FeNaCs2Br6 (space group Fm-3m)
functional: PBEsol
remark: not the ground state
total magnetic moment: 5.0 μB/formula unit